| Formula | Symmetry | Functional | Remark | ΔE_mix vs. Pmc21 SrScPO and Pmc21 CaScPO [meV/atom] |
|---|---|---|---|---|
| SrCaSc2P2O2 | Pm | HSE06 | doubtful: the cell and its end members may not have kept one structure | 24.77 |